Simulation summary

formula	symmetry	method	result
half-Heusler MnCoTe	-	DFT-r2SCAN	volume of the conventional unit cell (Z = 4) 199.7 Å³
orthorhombic KIn3I4	Cmmm	r²SCAN-L	unit cell volume 691.0 Å³; number of formula units Z 2; volume per atom 43.19 Å³
wurtzite HgSe	-	DFT-PBE	cell volume (4 atoms) 123.5 Å³
SnSb4Te	P2/m	r²SCAN+rVV10	cell volume V (Z = 1) 176.3 Å³
TaNb2N	Cmmm	DFT-r2SCAN	conventional cell volume 119.1 Å³; number of formula units Z 2
monoclinic Sn2PbSi	P21/m	PET-MAD-S 1.6 (machine-learned potential)	conventional cell volume (8 atoms) 262.0 Å³; volume per atom 32.75 Å³
trigonal Rh3P3I5Cl	P31m	DFT (LDA)	volume of the unit cell 285.0 Å³; number of atoms in the cell 12
orthorhombic AgAlTeSe	I212121	B1WC	volume of the conventional unit cell 426.6 Å³; number of formula units Z 4
tetragonal RhAl2Cu2	P4/m	DFT (LDA)	unit cell volume (Z = 2) 125.2 Å³
ScMn2Ga4	I4/mmm	DFT-r2SCAN	unit cell volume 218.8 Å³; number of atoms in the cell 14
monoclinic Na5AuBr4	C2/m	DFT-r2SCAN	conventional cell volume 523.5 Å³; number of formula units Z 2
TaSi2	Cmcm	DFT-HSE06	unit cell volume 178.6 Å³; number of atoms in the cell 12
Ag2Sn2Ge3P6	I-42m	DFT-r2SCAN	unit cell volume 1138 Å³; number of atoms in the cell 52
monoclinic NbVO5	P21/m	r²SCAN+D3(BJ)	unit cell volume 167.0 Å³; number of formula units Z 2
PdIn2	I4/mcm	r²SCAN+SOC	volume of the unit cell 246.0 Å³; number of atoms in the cell 12
PbSi5Ge6	C222	GFN1-xTB (tight binding)	cell volume V (Z = 2) 585.6 Å³
tetragonal Sc5Co4Sb	P4/mmm	DFT-PBEsol	unit cell volume (10 atoms) 161.7 Å³
trigonal TaW2Mo2C5	P3m1	DFT-PBEsol	cell volume V 208.4 Å³; number of formula units Z 2
triclinic Fe3F8·2H2O	P-1	r²SCAN+U	conventional cell volume (Z = 1) 185.0 Å³; volume per atom 10.88 Å³
orthorhombic LiScTiO4	Imma	DFT-r2SCAN	volume of the conventional unit cell 316.1 Å³; number of atoms in the cell 28
monoclinic Na2ScSbSe4	P2/m	DFT-r2SCAN	unit-cell volume 195.6 Å³; number of formula units Z 1
hexagonal WNbSe2Te2	P-6m2	rev-vdW-DF2	volume of the conventional unit cell 140.9 Å³; number of formula units Z 1
hexagonal TiGe	P63/mmc	rSCAN	cell volume V (Z = 2) 85.06 Å³
Mo4Te7S	Cm	rev-vdW-DF2	cell volume V 587.8 Å³; number of formula units Z 2